First-principles data

PET-OMat-S (machine-learned potential) predicts that HgSbSe2 (No. 166) has a unit cell volume (hexagonal axes, 12 atoms) of 318.5 Å³.

PET-OMAD-S (machine-learned potential) predicts that Al3In2Sb5 (No. 119) has a unit cell volume of 623.4 Å³ and a number of formula units Z of 2.